Ti2RhAu (P4/mmm) by r²SCAN => unscreened Drude plasma energy 4.83 eV, lowest of the three principal unscreened plasma energies 4.45 eV, energy of the lowest plasmon mode 12.55 eV, −ε1/ε2 at 633 nm 0.20, solar absorptance αs (opaque) 38 %, luminous transmittance T_lum for a 10 nm thin film 25 %